Simulation summary

When Se at the P position (SeP) in cobalt phosphide (CoP2) (#14) (crystallographic site 4e at (0.34, 0.63, 0.13), synthesis conditions most favoring the defect) is calculated with r2SCAN with HSE06 band edges, the formation energy at the VBM for charge state +1 is -0.21 eV and the formation energy at the VBM for charge state 0 is 0.54 eV. We ran r2SCAN with HSE06 band edges on Hf at the Sm position (HfSm) in CsSm(CO3)2 (#15) (at the defect's most favorable μ limit) (remark: further charges may be stable) and found that its formation energy at the VBM for charge state +1 is -2.31 eV and its formation energy at the VBM for charge state 0 is 2.62 eV. When a vacant Sb site (VSb) in cubic K3Sb (at the defect's most favorable μ limit) is calculated with r2SCAN+rVV10 with HSE06 band edges, the formation energy at the VBM for charge state +3 is -0.67 eV, the formation energy at the VBM for charge state +2 is -0.84 eV, the formation energy at the VBM for charge state +1 is -0.15 eV and the formation energy at the VBM for charge state 0 is 1.30 eV. We ran r2SCAN with HSE06 band edges on a vacant Si site (VSi) in okayamalite (Ca2SiB2O7) (at the defect's most favorable μ limit) (remark: further charges may be stable) and found that its formation energy at the VBM for charge state +2 is 2.62 eV, its formation energy at the VBM for charge state +1 is 3.91 eV, its formation energy at the VBM for charge state 0 is 5.84 eV, its formation energy at the VBM for charge state -1 is 8.27 eV, its formation energy at the VBM for charge state -2 is 10.96 eV and its formation energy at the VBM for charge state -3 is 14.79 eV. We ran r2SCAN+rVV10 with HSE06 band edges on a Se-on-Mo antisite defect (SeMo) in tungsten molybdenum selenide (WMoSe4) (#187) (at the defect's most favorable μ limit) (remark: further charges may be stable) and found that its formation energy at the VBM for charge state +1 is 3.18 eV, its formation energy at the VBM for charge state 0 is 3.05 eV, its formation energy at the VBM for charge state -1 is 3.68 eV and its formation energy at the VBM for charge state -2 is 4.97 eV. We ran r2SCAN with HSE06 band edges on a vacant Ti site (VTi) in calcium scandium titanium oxide (CaSc2TiO6) (#146) (at the defect's most favorable μ limit) and found that its formation energy at the VBM for charge state -3 is 11.58 eV and its formation energy at the VBM for charge state -4 is 13.77 eV. We ran r2SCAN with HSE06 band edges on Li at the In position (LiIn) in bixbyite In2O3 (defect on 24d at 0.28, 0, 0.25, under the growth conditions where it forms most easily) and found that its formation energy at the VBM for charge state 0 is 3.22 eV and its formation energy at the VBM for charge state -2 is 6.50 eV. When Si on In's site in zinc-blende InP (F-43m) (in the growth that favours it most) is calculated with r2SCAN+rVV10 with HSE06 band edges (remark: further charges may be stable), the formation energy at the VBM for charge state +1 is -0.56 eV and the formation energy at the VBM for charge state 0 is 0.85 eV. When N at the S position (NS) in stannite-type Ag2ZnSnS4 (at the defect's most favorable μ limit) is calculated with r2SCAN with HSE06 band edges, the formation energy at the VBM for charge state +1 is 4.21 eV, the formation energy at the VBM for charge state 0 is 3.34 eV and the formation energy at the VBM for charge state -1 is 4.18 eV. When Fe at the Zr position (FeZr) in orthorhombic PbZrO3 (at the defect's most favorable μ limit) is calculated with r2SCAN with HSE06 band edges (remark: further charges may be stable), the formation energy at the VBM for charge state -1 is 2.07 eV and the formation energy at the VBM for charge state -2 is 4.86 eV. When N on O's site in HfZr3O8 (I-42m) (site 8i at 0.25 0.25 0.85, in the growth that favours it most) is calculated with r2SCAN with HSE06 band edges (remark: further charges may be stable), the formation energy at the VBM for charge state +3 is -4.23 eV, the formation energy at the VBM for charge state +2 is -2.37 eV, the formation energy at the VBM for charge state 0 is 2.52 eV and the formation energy at the VBM for charge state -1 is 4.13 eV. When Zr at the Sc position (ZrSc) in silver scandium selenide (AgScSe2) (#164) (at the defect's most favorable μ limit) is calculated with r2SCAN with HSE06 band edges, the formation energy at the VBM for charge state +1 is -0.24 eV, the formation energy at the VBM for charge state 0 is 1.04 eV and the formation energy at the VBM for charge state -2 is 4.41 eV.